{"formula": "LaAuCdCu", "sg": "F-43m", "xc": "SevenNet-l3i5 (machine-learned potential)", "conventional cell volume [Å³]": 354.8, "number of formula units Z": 4, "volume per atom [Å³]": 22.17}
{"formula": "La3Y3Zn3AlSn2", "sg": "Imm2", "xc": "PBEsol", "unit-cell volume [Å³]": 604.4, "number of atoms in the cell": 24}
{"formula": "Ga3AlP2Sb2", "sg": "P3m1", "xc": "PET-OMAD-S (machine-learned potential)", "unit cell volume [Å³]": 193.9, "number of formula units Z": 1}
{"formula": "NbRu5", "sg": "Cmmm", "xc": "MACE-MPA-0 (machine-learned potential)", "unit cell volume [Å³]": 177.2, "number of formula units Z": 2, "volume per atom [Å³]": 14.77}